DFT results

| crystal | symmetry | method | mean atomic volume [Å^3/atom] |
|---|---|---|---|
| Li3Pu2HfSe6 | C2/m | r2SCAN | 23.3 |